First-principles data

r2SCAN+D4 predicts that N2S3O [P21] has a magnetic moment of 0.00 μB/atom. PBE gives Ga3NP2 [Imm2] (remark: doubtful: it includes the strain energy of another functional's geometry) a ΔEf of -0.32 eV atom⁻¹.